Simulation summary

crystal  space group  theory  remark  net moment per formula unit [μB]
Ag<sub>2</sub>CoGe<sub>2</sub>Te<sub>5</sub>  P2<sub>1</sub>  r2SCAN+rVV10  -  1.0
CrTi<sub>3</sub>P<sub>4</sub>  P2/m  GGA-PBEsol  not the ground state  1.99
Ca<sub>2</sub>MnRuO<sub>6</sub>  P2<sub>1</sub>/c  r2SCAN+U  -  1.0
LuOF (lutetium oxyfluoride)  R-3m  r2SCAN+D4  -  0.00
Mn<sub>4</sub>N (tetramanganese nitride)  Pm-3m  GGA-PBE  doubtful  1.58
LaMnCo2  R-3m  r²SCAN  other calculations of this phase find no net moment  5.98
EuMn<sub>2</sub>As<sub>2</sub>  P-3m1  r²SCAN  -  6.99
La<sub>3</sub>Ga  Pm-3m  r2SCAN+rVV10  -  0.00
Na2InGaSe4  P2/m  HSE  -  0.00
NaGaS2  Pna21  r²SCAN  -  0.00
HfNbMn3Ge  P63mc  r²SCAN  -  0.00
Cs<sub>2</sub>MnF<sub>6</sub> (cesium hexafluoromanganate(IV))  P-3m1  PBEsol+SOC  another spin order may be lower  3.00
Zr<sub>3</sub>SnO<sub>8</sub>  P-43m  r²SCAN  -  0.00
SmCo2Si2  I4/mmm  HSE  other calculations of this phase find no net moment  5.82
Mg<sub>4</sub>Sc<sub>4</sub>CoNi  Cmmm  HISS  another spin order may be lower  1.97
Cd<sub>2</sub>NbSbO<sub>7</sub>  Imma  r²SCAN  -  0.00